Computed values

r²SCAN run on In4N2AsSb (space group P-4m2, no. 115) finished: unit cell volume = 181.3 Å³, number of formula units Z = 1, volume per atom = 22.66 Å³
HSEsol run on W3Mo (space group Immm, no. 71) finished: unit cell volume = 123.6 Å³, number of formula units Z = 2
r²SCAN run on Cd4MgS3Se2 (space group R3m, no. 160) finished: unit cell volume (hexagonal axes) = 785.2 Å³, number of atoms in the cell = 30, volume per atom = 26.17 Å³
r²SCAN run on As9Se4S2 (space group P-1, no. 2) finished: unit cell volume (15 atoms) = 344.4 Å³
r²SCAN run on AlZn (space group R-3m, no. 166) finished: unit cell volume (hexagonal axes, 12 atoms) = 182.5 Å³, volume per atom = 15.21 Å³
r2SCAN+rVV10 run on OsLiO4 (space group P2/c, no. 13) finished: unit cell volume = 127.6 Å³, number of atoms in the cell = 12
MS-PBEl run on SnHf6Si (space group Pm-3, no. 200) finished: unit cell volume = 161.9 Å³, number of atoms in the cell = 8
r²SCAN run on MoW (space group Cmme, no. 67) finished: unit cell volume = 126.2 Å³, number of formula units Z = 4, volume per atom = 15.78 Å³
r²SCAN run on AgRhH2 (space group R-3m, no. 166) finished: unit cell volume (hexagonal axes, 12 atoms) = 111.5 Å³
r²SCAN run on Sn2GaRh5 (space group Pbam, no. 55) finished: unit cell volume (16 atoms) = 243.0 Å³
MACE-MPA-0 (machine-learned potential) run on L10 NiCo finished: unit cell volume = 21.92 Å³, number of atoms in the cell = 2
r2SCAN+rVV10 run on PtK2F6 (space group P42/m, no. 84) finished: unit cell volume (Z = 2) = 306.0 Å³, volume per atom = 17.00 Å³